First-principles data

Formula  Space group  Theory  Calculated band-gap energy [eV]
triclinic Hf₇ZrO₁₆  P1  GW (G0W0@r2SCAN)  6.35
FrHg  Cmcm  HSE06  0.00
orthorhombic Sc₂W₃Si₄  Pnma  r2SCAN  0.00
HfTi5C6  P-3m1  MS-B86bl  0.00